DFT results

DFT-r2SCAN run on As₃KMn₂Zn₂ (P4mm, No. 99) finished: unit-cell volume (8 atoms) = 175.4 Å³
r2SCAN+D3(BJ) run on Ga7AlSe5S3 (P3m1) finished: unit cell volume (16 atoms) = 374.0 Å³
rVV10 run on AlSiTe (R-3m, No. 166) finished: cell volume V (hexagonal axes) = 502.2 Å³, number of atoms in the cell = 18
revTPSS run on GaIn₂O₆Sc (R3, No. 146) finished: volume of the conventional unit cell (hexagonal axes) = 357.6 Å³, number of atoms in the cell = 30
DFT-r2SCAN run on BaO₄Sc₂ (Cmcm, No. 63) finished: cell volume = 377.7 Å³, number of formula units Z = 4
DFT-PBE run on zinc-blende boron monoarsenide finished: unit cell volume = 111.7 Å³, number of formula units Z = 4
PBE+U run on HfZrO₄ (hafnium zirconate) (P-4m2, No. 115) finished: unit cell volume (6 atoms) = 68.63 Å³
DFT-r2SCAN run on Al₈As₃PSb₄ (C2, No. 5) finished: unit cell volume (32 atoms) = 820.3 Å³
DFT-PBEsol run on GeMg₂Se₆Ti (R3, No. 146) finished: volume of the unit cell (hexagonal axes, 30 atoms) = 665.6 Å³
PET-OMAD-S (machine-learned potential) run on ZrSe₂ (zirconium(IV) selenide) (Fm-3m, No. 225) finished: cell volume V (12 atoms) = 274.4 Å³
r2SCAN+rVV10 run on AuCs₂I₆In (I4/mmm, No. 139) finished: cell volume = 841.8 Å³, number of formula units Z = 2
rigid-ion Morse (force field) run on MnNi3O4 (P2/m) finished: unit cell volume = 76.84 Å³, number of formula units Z = 1, volume per atom = 9.605 Å³
rSCAN run on CMoNTa (P-3m1, No. 164) finished: conventional cell volume (8 atoms) = 85.67 Å³, volume per atom = 10.71 Å³
DFT-r2SCAN run on B₂LaN₃ (P6/mmm, No. 191) finished: cell volume V = 68.28 Å³, number of atoms in the cell = 6
PET-OMAD-S (machine-learned potential) run on Bi₂O₂Se₃Sr₂ (C2/m, No. 12) finished: conventional cell volume (18 atoms) = 430.4 Å³
DFT (LDA) run on hcp elemental tantalum (P6₃/mmc, No. 194) finished: unit cell volume = 35.10 Å³, number of atoms in the cell = 2, volume per atom = 17.55 Å³